According to r2SCAN, V3Ir2Ga3 in P-62m has an electronic DOS at the Fermi energy of 0.59 per eV per atom.

According to r2SCAN, Ag2MgP2S6 in C2/c has a silver electric field gradient (V_zz) of 14.0 ×10²¹ V/m², an Ag-site field-gradient asymmetry parameter of 0.02, a magnesium electric field gradient (V_zz) of -0.52 ×10²¹ V/m², a Mg-site field-gradient asymmetry parameter of 0.75, a magnitude of e²qQ/h at the Mg site of 2.50 MHz and a highest nuclear quadrupole resonance frequency of magnesium of 0.689 MHz.

According to r2SCAN, Cu3Au12In in P4/mmm has a position of the reflectivity dip of 510 nm and a R at the reflectance dip of 45 %.

At the r²SCAN with HSE06 band edges level, a missing O atom in magnesium selenate in No. 63 (site 8f at 0 0.24 0.04, in equilibrium with the phases into which the crystal would decompose) (remark: further charges may be stable) shows a formation energy for E_F in the middle of the band gap of 0.47 eV.

At the r²SCAN+rVV10 with HSE06 band edges level, Co on Ca's site in Ca6Bi2AsP in P21/c (site 4e at 0.14 0.04 0.25) shows a FWHM at 300 K of the luminescence from hole capture by a centre of charge -1 of 0.28 eV.

According to r²SCAN+rVV10 with HSE06 band edges, Mo replacing Nb in lithium hexachloroniobate in No. 148 (remark: The perfect crystal gains by a distortion that a defect or a carrier set off in another calculation, so it is probably unstable at 0 K, and these numbers are for the undistorted form) has a zero-phonon line for hole capture in charge state 0 of 1.60 eV, an E_rel (h⁺ capture at q = 0) of 0.51 eV, a mean energy of the phonons coupled to hole capture by a centre of charge 0 of 35 meV, a lower bound on the HR factor for hole capture at charge 0 of 14.7, a classical activation barrier to radiationless hole capture at a centre of charge 0 of 0.58 eV and a photoluminescence peak energy for radiative recombination of a valence-band hole with the defect in charge state 0 of 1.09 eV.

At the r2SCAN level, Zr₃Pt₂AuAl₃ in No. 189 shows a magnitude of e²qQ/h at the Al site of 3.83 MHz and a highest nuclear quadrupole resonance frequency of aluminum of 1.13 MHz.

At the r²SCAN with HSE06 band edges level, Y replacing Ba in Ba₃AlF₉ in No. 62 (site 4c at 0.17 0.25 0.54) (remark: further charges may be stable) shows a trap level E_t − E_v (+/-) of 8.03 eV, a trap depth E_c − E_t (+/-) of 0.92 eV, a trap level E_t − E_v (-/2-) of 8.38 eV, a trap depth E_c − E_t (-/2-) of 0.57 eV and a trap level E_t − E_v (2-/3-) of 8.70 eV.